First-principles data

formula & space group & method & result \\
\hline
Cs2KFeF6 & Fm-3m & r2SCAN & volume of the conventional unit cell 738.4 Å³; number of formula units Z 4 \\
Co1 Ge1 Mn1 & P6$_{3}$/mmc, no. 194 & PET-OMat-S (machine-learned potential) & conventional cell volume (6 atoms) 73.84 Å³; volume per atom 12.31 Å³ \\
Br3 Cl3 Ra2 Sn1 & P2$_{1}$/c, no. 14 & HSEsol & cell volume V 1119 Å³; number of atoms in the cell 36 \\
B2 Mn1 Rh5 & Immm, no. 71 & r2SCAN & unit cell volume (Z = 2) 196.2 Å³ \\
SiO2 & Pna21 & PBE+D3(BJ) & unit cell volume 173.3 Å³; number of atoms in the cell 12; volume per atom 14.44 Å³ \\
B2 Ga3 P5 & R3m, no. 160 & PBE & unit cell volume (hexagonal axes) 511.9 Å³; number of formula units Z 3; volume per atom 17.06 Å³ \\
Pd4 S3 Se5 & R3, no. 146 & PBE & unit-cell volume (hexagonal axes) 700.0 Å³; number of formula units Z 3; volume per atom 19.44 Å³ \\
Ba2 Br2 Te1 & R-3m, no. 166 & rVV10 & unit-cell volume (hexagonal axes, Z = 3) 625.9 Å³ \\
CoNiAl2 & P4/mmm & AM05 & unit cell volume (Z = 1) 45.98 Å³ \\
Mg1 Pb4 S1 Se4 & I4/m, no. 87 & r2SCAN & unit cell volume (Z = 2) 546.5 Å³; volume per atom 27.32 Å³ \\
Br3 In1 Mg1 & Pnma, no. 62 & r²SCAN+rVV10 & volume of the unit cell 563.2 Å³; number of formula units Z 4 \\
IrCoNiAl3 & P4mm & PBEsol & unit cell volume (Z = 1) 73.13 Å³ \\
Ag1 F7 Ru1 & P2$_{1}$/m, no. 11 & r²SCAN+rVV10 & cell volume V 262.3 Å³; number of formula units Z 2 \\
Ba1 Ca1 Sr6 & C2/m, no. 12 & r2SCAN & conventional cell volume 895.5 Å³; number of formula units Z 2 \\
SrCu4P3 & P4/mmm & MS-PBEl & unit cell volume (Z = 1) 122.6 Å³ \\
Ni3P & I-4 & r2SCAN & unit cell volume (Z = 8) 340.2 Å³; volume per atom 10.63 Å³ \\
spinel ZnV$_{2}$O$_{4}$ & - & PBE & volume of the conventional unit cell 596.4 Å³; number of atoms in the cell 56 \\
BiScO3 & R-3c & WC & volume of the unit cell (hexagonal axes, Z = 6) 391.2 Å³; volume per atom 13.04 Å³ \\
zirconium disilicide (ZrSi$_{2}$) & P2$_{1}$/m, no. 11 & PBEsol & unit-cell volume (Z = 2) 97.83 Å³; volume per atom 16.31 Å³ \\
Cd3 Hg3 S3 Se2 Te1 & P31m, no. 157 & r2SCAN & cell volume (Z = 1) 340.0 Å³ \\
hexagonal delafossite YCuO$_{2}$ & - & PBEsol & volume of the conventional unit cell 120.5 Å³; number of atoms in the cell 8 \\
Au2 F8 Pb1 & I422, no. 97 & r2SCAN & conventional cell volume (22 atoms) 369.8 Å³; volume per atom 16.81 Å³ \\
As1 Ba2 P1 Pb1 & P2$_{1}$/m, no. 11 & r²SCAN+rVV10 & volume of the conventional unit cell 364.2 Å³; number of formula units Z 2 \\
BaSrLa2Zn4Si4 & C2/m & PET-OMat-S (machine-learned potential) & unit cell volume 580.8 Å³; number of formula units Z 2 \\
Ag3Cu3Sn2 & Pmm2 & PET-OMAD-S (machine-learned potential) & cell volume (Z = 1) 128.5 Å³ \\
Al1 As4 B2 Ga1 & Imm2, no. 44 & r2SCAN & conventional cell volume 586.1 Å³; number of formula units Z 4 \\
Ba2 In1 O5 Sc1 & Pmc2$_{1}$, no. 26 & r2SCAN & unit-cell volume 287.8 Å³; number of atoms in the cell 18 \\
Co1 Ge2 Si2 Ti1 & R3m, no. 160 & r2SCAN & unit cell volume (hexagonal axes) 276.7 Å³; number of atoms in the cell 18 \\
C$_{10}$H$_{10}$F$_{6}$IN$_{2}$P & C2/m, no. 12 & r²SCAN+rVV10+SOC & unit-cell volume 693.8 Å³; number of atoms in the cell 60; volume per atom 11.56 Å³ \\
Cd4 Ge2 Te7 Zn1 & P3m1, no. 156 & r2SCAN & conventional cell volume 448.4 Å³; number of atoms in the cell 14; volume per atom 32.03 Å³ \\
Mg2ZrTiO6 & R3 & r2SCAN & unit cell volume (hexagonal axes) 326.4 Å³; number of formula units Z 3 \\
Ca2Ir2In & Immm & PBEsol & unit cell volume 215.4 Å³; number of formula units Z 2 \\